{"formula": "Ca7GeN6", "sg": "Pbcn", "xc": "r2SCAN", "formation energy [eV per atom]": -0.98}